Simulation summary

SrNbO2N in Ima2 / DFT (r2SCAN) / largest purely electronic Pockels coefficient r_el: 2.08 pm/V